First-principles data

With r2SCAN+rVV10 with HSE06 band edges, we obtain for the I_Te defect in tetragonal AuAlTe2 [P42/m, no. 84] (Δμ at the growth limit of lowest defect ΔHf) a formation energy E_f of the defect with charge +1 for a Fermi level at the top of the valence band of 0.08 eV, a formation energy E_f of the defect with charge 0 for a Fermi level at the top of the valence band of 1.64 eV and a formation energy E_f of the defect with charge -1 for a Fermi level at the top of the valence band of 2.88 eV.
With r2SCAN, we obtain for rhombohedral NaTlS2 [R-3m, no. 166] an E_hull of 6 meV atom⁻¹, an E_coh per atom of 2.95 eV per atom, a mass per unit volume of 5.44 g/cm3 and a formation energy per atom including spin-orbit coupling of -0.670 eV per atom.
With r2SCAN+rVV10, we obtain for monoclinic MgSn2Se4 [C2/m, no. 12] an atomic volume of 25.0 A^3/atom.
With r2SCAN+rVV10, we obtain for the ZrO2-ended BaZrO3(001) (cubic perovskite type)/Ir(001) interface (remark: this method failed a lab check: a work of adhesion's change between two substrates) an ideal work of separation of 1.88 J/m^2, an adhesion work (no more than twice the surface energy of the metal) of 1.88 J/m^2 and an angle of contact of 118 °.
With r2SCAN+U, we obtain for trigonal KW3Cl9 [P-31m, no. 162] a potassium electric field gradient (Vzz) of 0.44 ×10²¹ V/m², a (Vxx − Vyy)/Vzz at the K site of 0.56, a K quadrupolar coupling constant CQ (absolute value) of 0.648 MHz, a position of the highest-frequency peak in the potassium NQR spectrum of 0.340 MHz, a tungsten electric field gradient (Vzz) of -12.2 ×10²¹ V/m² and a (Vxx − Vyy)/Vzz at the W site of 0.46.
Calculations on trigonal Hf6N2O [P-31m, no. 162] (at p = 2.5 GPa) with MACE-MPA-0 (machine-learned potential) yield a lowest zone-centre optic mode frequency (negative when imaginary) of 88.24 cm^-1.
Calculations on tetragonal Cu2FeSiSe4 [I-42m, no. 121] (at a temperature of 600 K) with r2SCAN yield a κL,a of 2.8 W/(m·K), a b-axis lattice thermal conductivity of 2.8 W/(m·K) and a c-axis lattice thermal conductivity of 2.5 W/(m·K).
Calculations on triclinic C9H10N4O3 [P-1, no. 2] with r2SCAN+rVV10 yield a C24 of -2.0 GPa, a C25 of -2.9 GPa, a C26 of -0.5 GPa, a C34 of 0.3 GPa, a C35 of -4.0 GPa and a C36 of -0.3 GPa.
With r2SCAN, we obtain for monoclinic TiGe2O6 [C2/c, no. 15] (at a temperature of 300 K) a κL,a of 2.8 W/(m·K), a b-axis lattice thermal conductivity of 2.6 W/(m·K) and a c-axis lattice thermal conductivity of 5.1 W/(m·K).
Calculations on orthorhombic KVO(AsO4) [Pna21, no. 33] with r2SCAN+U yield an E_hull of 0.0 meV atom⁻¹ and a mass per unit volume of 3.56 g/cm3.
With r2SCAN, we obtain for trigonal Ca2PdAl6 [P-3m1, no. 164] a calcium electric field gradient (Vzz) of 1.55 ×10²¹ V/m², a (Vxx − Vyy)/Vzz at the Ca site of 0.00, a Ca quadrupolar coupling constant CQ (absolute value) of 1.53 MHz, a position of the highest-frequency peak in the calcium NQR spectrum of 0.327 MHz, a palladium electric field gradient (Vzz) of -2.18 ×10²¹ V/m² and a (Vxx − Vyy)/Vzz at the Pd site of 0.00.
Calculations on monoclinic YScAl2N4 [C2/m, no. 12] ((001) plane strained biaxially by +1.5%) with PBEsol yield an elastic strain energy of 4.652 meV atom⁻¹ and an average in-plane stress (tensile positive) of 4.669 GPa.